Simulation summary

cubic NbOs2Al [Fm-3m, #225] by DFT-PBEsol -> unit cell volume 234.2 Å³, number of atoms in the cell 16, volume per atom 14.64 Å³
Cu3Si [Pm-3m] by PET-MAD-S 1.6 (machine-learned potential) -> unit cell volume 46.66 Å³, number of formula units Z 1, volume per atom 11.67 Å³